DFT results

trigonal PdBiSbO6 (P312) by HSE06 + spin-orbit coupling → undoped Seebeck coefficient (900 K) -322 μV/K
interface of Ga0.625In0.375P with GaP0.8125As0.1875, pseudomorphic on GaAs(001) by HSE06 + spin-orbit coupling → electron barrier from the first layer into the second -0.112 eV, hole barrier from the first layer into the second -0.206 eV, calculated first layer's gap 1.951 eV, calculated second layer's gap 1.633 eV
YSc2Se4 (Cmcm) by HSE → calculated band gap 0.0 eV
monoclinic Fe2ZrCaSi2C (Cm) by r²SCAN → largest spin moment within a sphere 1.50 μB
SrCoAlO6 (P-31c), on the lattice of SrCoGaO6 by r²SCAN → mean distance to the nearest neighbour 1.921 Å, mean distance from the Al site to its 6 nearest neighbours 1.900 Å
hexagonal RhMoP (P-62m) by r²SCAN → interband ε2 (0.5 eV) 29, interband ε2 (0.75 eV) 44, interband ε2 (1 eV) 40, interband ε2 (1.25 eV) 37, interband ε2 (1.5 eV) 31, interband ε2 (2 eV) 23
monoclinic TaSiN3 (C2/m) by DD-RSH-CAM with spin-orbit coupling → calculated band gap 1.6 eV
monoclinic PdAg2F5 (C2/c) by r2SCAN shifted to the HSE06 gap → refractive index at 589 nm (perpendicular to the bc plane) 1.97, refractive index at 589 nm (along b) 2.02, refractive index at 589 nm (along c) 2.60